Crystal  Symmetry  Functional  Volume of the conventional unit cell [Å³]  Number of formula units Z  Volume per atom [Å³]
Ni6VO8  Fm-3m, No. 225  r2SCAN+U  583.2  4  9.720